Computed values

Compound	Symmetry	System	Functional	Remark	Result
Si→Sb substitution at the TiN(001)/Si(001) junction interface	-	1.35×10¹⁴ per cm²	r²SCAN	a nearly equal site gives another shift; the reference site may not be converged; a lone dopant may differ; an idealized interface; this method failed its lab check	interface segregation energy E_seg with respect to bulk Si -1.27 eV
rhombohedral TlOsI6	R-3m	-	PBEsol	-	magnetic moment 0.0 μB/atom
monoclinic HfMnTe4	P2/m	-	r2SCAN+rVV10	-	size of the spin moment per manganese atom with spin-orbit interaction included 3.76 Bohr magnetons; total spin magnetization with SOC 3.28 μB per formula unit
SrY2PdO5	P4/mbm	-	r²SCAN	-	avg. Bader vol. (Sr) 17.1 Å3; avg. Bader vol. (Y) 11.8 Å3; avg. Bader vol. (Pd) 16.2 Å3; avg. Bader vol. (O) 12.8 Å3
Fm-3m YN (100) on top of R-3m KBiS2 (11-20)	-	-	r2SCAN+rVV10 with HSE06 band edges	-	VBO (film − the substrate) 1.19 eV
orthorhombic PtPd2RhGe2	Pmc2_1	-	r²SCAN	-	avg. Bader vol. (Rh) 15.9 Å3; avg. Bader vol. (Pd) 15.6 Å3; avg. Bader vol. (Pt) 17.8 Å3; avg. Bader vol. (Ge) 12.1 Å3
I41md NbP(101) on Pm-3m RbGeI3(100), fit 3	-	-	r2SCAN+rVV10 with HSE06 band edges	this method failed a lab check: a barrier's change between two metals on one substrate	Schottky barrier Φn 0.693 eV; Schottky barrier Φp -0.335 eV
Li3NpO4	Fmmm	-	PBEsol	-	Voigt–Reuss–Hill shear modulus 55.62 GPa; Young's modulus E in the Hill approximation 139.7 GPa; highest spin moment of any atom 1.650 Bohr magnetons; Poisson's ratio (Hill) 0.256; polycrystalline longitudinal elastic wave velocity vl 5.115 km s⁻¹; shear sound speed (polycrystalline) 2.930 km s⁻¹